DFT results

Zn2Sn2As3P in C2 | HSE06 + SOC | undoped conductivity over relaxation time (600 K): 0.00027 ×10¹⁸ per Ω m s | undoped conductivity over relaxation time (900 K): 0.011 ×10¹⁸ per Ω m s
Ca2InSnN in P4/mmm | r2SCAN meta-GGA | interband ε2 (3 eV): 8.7 | interband ε2 (5 eV): 6.2